First-principles data

tetragonal niobium palladium phosphide Nb₅Pd₄P₄ (space group I4/m) by r2SCAN => superconducting gap 0.077 meV, London penetration depth 89 nm, coherence length 600 nm, Sommerfeld coefficient with phonon enhancement 18 mJ/(K² mol of formula units), states of both spins at Fermi level 0.41 per eV per atom, plasma energy 2.6 eV
trigonal tantalum nitride Ta₂N (space group P3̄1m) by PBEsol + SOC => superconducting gap 0.039 meV, London penetration depth 60 nm, coherence length 1900 nm, Sommerfeld coefficient with phonon enhancement 3.2 mJ/(K² mol of formula units), states of both spins at Fermi level 0.33 per eV per atom, plasma energy 3.9 eV
tetragonal Sc-Mg-Ga compound Sc₂MgGa₂ (space group P4/mbm) by r2SCAN => superconducting gap 0.058 meV, London penetration depth 67 nm, coherence length 980 nm, Sommerfeld coefficient with phonon enhancement 10 mJ/(K² mol of formula units), states of both spins at Fermi level 0.63 per eV per atom, plasma energy 3.5 eV
CuAl2-type Ta₂Ni by PBEsol + SOC => superconducting gap 0.43 meV, gap spread 42 %, London penetration depth 68 nm, coherence length 82 nm, Sommerfeld coefficient with phonon enhancement 12 mJ/(K² mol of formula units), states of both spins at Fermi level 1.08 per eV per atom
YPdGa2 (space group Cmcm) by r2SCAN => superconducting gap 0.019 meV, London penetration depth 52 nm, coherence length 4900 nm, Sommerfeld coefficient with phonon enhancement 4.8 mJ/(K² mol of formula units), states of both spins at Fermi level 0.37 per eV per atom, plasma energy 4.4 eV
LaPdGe2 (space group Cmcm) by r2SCAN => superconducting gap 0.12 meV, London penetration depth 55 nm, coherence length 800 nm, Sommerfeld coefficient with phonon enhancement 4.7 mJ/(K² mol of formula units), states of both spins at Fermi level 0.34 per eV per atom, plasma energy 4.4 eV
La2PtAuAl6 (space group P4mm) by PBEsol + SOC => superconducting gap 0.023 meV, London penetration depth 63 nm, coherence length 3300 nm, Sommerfeld coefficient with phonon enhancement 14 mJ/(K² mol of formula units), states of both spins at Fermi level 0.44 per eV per atom, plasma energy 3.7 eV
orthorhombic Sr-Cu-Sn compound SrCuSn₂ (space group Cmcm) by PBEsol + SOC => superconducting gap 0.092 meV, London penetration depth 55 nm, coherence length 1100 nm, Sommerfeld coefficient with phonon enhancement 5.0 mJ/(K² mol of formula units), states of both spins at Fermi level 0.35 per eV per atom, plasma energy 4.4 eV